At the HISS+SOC level, RbHgScF6 [P312, trigonal] shows a volume of the conventional unit cell (Z = 1) of 175.2 Å³ and a volume per atom of 19.46 Å³.
According to MACE-MPA-0 (machine-learned potential), Ni4MgSb [C2/m, monoclinic] (remark: doubtful) has a volume of the conventional unit cell of 159.9 Å³ and a number of formula units Z of 2.
At the r²SCAN level, NaCuHfTe2S [Cmcm, orthorhombic] shows a volume of the conventional unit cell (24 atoms) of 581.8 Å³ and a volume per atom of 24.24 Å³.
According to LDA, K6SO5 [P31m, trigonal] has a volume of the conventional unit cell (Z = 1) of 219.3 Å³ and a volume per atom of 18.27 Å³.
At the PBE level, barium aluminum tantalate [P4/mmm, tetragonal] shows a volume of the conventional unit cell of 131.5 Å³ and a number of atoms in the cell of 10.
At the r2SCAN+SOC level, La6Zn4AlGa [I4/mmm, tetragonal] shows a volume of the conventional unit cell of 641.7 Å³ and a number of formula units Z of 2.
According to PET-OMat-S (machine-learned potential), Al3BP3Sb [P3m1] has a volume of the conventional unit cell of 162.2 Å³, a number of formula units Z of 1 and a volume per atom of 20.28 Å³.
At the MACE-MPA-0 (machine-learned potential) level, Cu4Ag3Sn3 [P3m1, trigonal] shows a volume of the conventional unit cell (10 atoms) of 194.4 Å³.
At the r²SCAN level, thorium disulfide [Fm-3m, cubic] shows a volume of the conventional unit cell of 298.1 Å³, a number of atoms in the cell of 12 and a volume per atom of 24.84 Å³.
At the MACE-MPA-0 (machine-learned potential) level, Ti3Sn [Pm-3m, cubic] shows a volume of the conventional unit cell of 72.00 Å³, a number of atoms in the cell of 4 and a volume per atom of 18.00 Å³.
At the r²SCAN level, NbMnCoPt [Pmmm, orthorhombic] (remark: doubtful) shows a volume of the conventional unit cell (4 atoms) of 56.06 Å³.
According to SevenNet-l3i5 (machine-learned potential), Ta2RuCo5 [Cmmm, orthorhombic] has a volume of the conventional unit cell of 201.8 Å³, a number of formula units Z of 2 and a volume per atom of 12.61 Å³.